Simulation summary

[r²SCAN+rVV10] CuNbTe2 (space group P21/m): transport spin polarisation Pt (negative for minority spin) = 0.00 %, rms group velocity of electrons at the Fermi energy = 3.27 10⁵ m/s, minimum plasma frequency over all directions = 1.46 eV, product of bulk resistivity and electron mean free path = 41.5 10⁻¹⁶ Ω m², best-axis ρλ product = 28.4 10⁻¹⁶ Ω m², (ρλ)_max (worst axis) = 69.5 10⁻¹⁶ Ω m²